Formula & Space group & Method & Result \\
\hline
sodium silver cerium chloride (Na$_{2}$AgCeCl$_{8}$) & No. 2 & r²SCAN+rVV10 & cell volume V (12 atoms) 314.6 Å³ \\
Mo-Rh compound Mo$_{3}$Rh & No. 223 & PBEsol & cell volume V 119.7 Å³; number of atoms in the cell 8 \\
CaGaGeH & No. 156 & SevenNet-l3i5 (machine-learned potential) & cell volume V (Z = 1) 71.81 Å³ \\
chalcopyrite CuGaTe$_{2}$ & - & r²SCANh & cell volume V 435.8 Å³; number of atoms in the cell 16; volume per atom 27.24 Å³ \\
BaHAt & No. 129 & HSE06 & cell volume V 185.6 Å³; number of formula units Z 2 \\
Ga$_{2}$Al$_{4}$AsP$_{2}$Sb$_{3}$ & No. 6 & PBEsol & cell volume V 298.0 Å³; number of atoms in the cell 12 \\
CdMgZnTe3 & Cc & PET-OMat-S (machine-learned potential) & cell volume V (24 atoms) 800.5 Å³ \\
yttrium tantalum oxide (Y$_{5}$Ta$_{2}$O$_{12}$) & No. 12 & r²SCAN+rVV10 & cell volume V 505.4 Å³; number of formula units Z 2 \\
Sb$_{2}$Se$_{5}$ & No. 14 & r2SCAN & cell volume V 939.4 Å³; number of atoms in the cell 28; volume per atom 33.55 Å³ \\
palladium germanide (Pd$_{5}$Ge) & No. 155 & PBEsol & cell volume V (hexagonal axes, Z = 3) 260.7 Å³; volume per atom 14.48 Å³ \\
PdPS & No. 60 & HSE06+D3 & cell volume V 414.0 Å³; number of atoms in the cell 24; volume per atom 17.25 Å³ \\
potassium palladium hydride (K$_{2}$PdH$_{6}$) & No. 225 & PBEsol & cell volume V 527.9 Å³; number of atoms in the cell 36; volume per atom 14.66 Å³ \\